DFT results

Tl3Fe2PaO6 in P-3m1
functional: r2SCAN+U
energy above hull (E_hull): 131 meV per atom
crystallographic density D_x: 7.28 g/cm^3
formation enthalpy with spin-orbit coupling: -1.813 eV/atom

Cs5Br4F in No. 79
functional: r2SCAN+rVV10
energy above hull (E_hull): 69 meV per atom
cohesive energy: 3.23 eV/atom
crystallographic density D_x: 3.91 g/cm^3

Y3InO6 in No. 148, calculated at 600 K
functional: r2SCAN
phonon thermal conductivity (κ_ph): 5.9 W m⁻¹ K⁻¹
isotopically pure lattice thermal conductivity: 5.9 W m⁻¹ K⁻¹
lattice thermal conductivity at a crystallite size of 100 nm: 4.0 W m⁻¹ K⁻¹
lattice thermal diffusivity: 2.2 mm²/s
isochoric heat capacity Cv: 2.70 MJ/(m³ K)
heat-capacity-weighted anharmonic phonon linewidth as a percentage of frequency: 3.4

Cc dicopper tin trisulfide (010)/F-43m indium arsenide (110) heterojunction
functional: r2SCAN+rVV10 with HSE06 band edges
ΔE_v (Cu2SnS3 relative to InAs): 0.30 eV
ΔE_c (Cu2SnS3 relative to InAs): 0.62 eV

Pt6B in C2/c
functional: r2SCAN
C46: 4.3 GPa

TiW2Si6 in No. 21
functional: r2SCAN
degree of cancellation of the positive thermal expansivity contribution by negative-γ phonon modes at room temperature (r2SCAN meta-GGA): 0.00 %
orientationally averaged coefficient of linear thermal expansion α_L at room temperature from fully quasiharmonic r²SCAN calculations: 7.4 ppm/K
absolute deviation of the average CLTE at room temperature from 21 × 10⁻⁶/K, calculated with r²SCAN: 13.8 ppm/K

gadolinium oxide in No. 167
functional: r2SCAN
principal EFG component V_zz at the Gd site: 11.7 ×10²¹ V/m²
(V_xx − V_yy)/V_zz at the Gd site: 0.00
modulus of the gadolinium nuclear quadrupole coupling e²Qq/h: 359 MHz
maximum gadolinium nuclear quadrupole resonance (NQR) frequency: 180 MHz
principal EFG component V_zz at the O site: -0.84 ×10²¹ V/m²
(V_xx − V_yy)/V_zz at the O site: 0.39

vacancy-ordered double perovskite rubidium hexabromotellurate
functional: r2SCAN+rVV10
atomization energy per atom: 2.64 eV/atom

Mg2HgSe3 in No. 9, substitutional fluorine on the selenium site (FSe), Wyck. 4a, frac. coords. 0.37 0.09 0.12, most defect-favoring growth limit
functional: r2SCAN+rVV10 with HSE06 band edges
energy of defect formation with the Fermi level at the gap centre: 0.98 eV

CsLiPbCl4 in No. 11
functional: r2SCAN+rVV10
energy above hull (E_hull): 25 meV per atom
cohesive energy: 3.43 eV/atom
crystallographic density D_x: 4.11 g/cm^3
formation enthalpy with spin-orbit coupling: -1.849 eV/atom

copper manganite in No. 74
functional: r2SCAN+U
Cu magnetic moment: -0.63 Bohr magnetons

Ba2Cu3RhF12 in No. 166
functional: r2SCAN
computed energy gap for the semiconducting spin direction: 2.85 eV

BaMg6Bi4 in No. 139
functional: r2SCAN+rVV10
Ba-5d N(E_F) per eV per Ba atom: 0.86
Bi-6s N(E_F) per eV per Bi atom: 0.053
Bi-6p N(E_F) per eV per Bi atom: 0.18

SrZn2P2 in No. 164
functional: r2SCAN
energy above hull (E_hull): 0.0 meV per atom
cohesive energy: 3.14 eV/atom
crystallographic density D_x: 4.55 g/cm^3

Cs3LiU2Se6 in No. 12
functional: r2SCAN+rVV10
average net Bader charge per Cs atom: 0.77 e
average net Bader charge per Li atom: 0.92 e
average net Bader charge per U atom: 1.98 e
average net Bader charge per Se atom: -1.20 e

P63/mmc Ti2AlN(0001)/I4/mmm lanthanum oxytelluride (101) interface
functional: r2SCAN+rVV10
closest atomic contact across the interface: 1.94 Å
interfacial dipole: 3.74 eV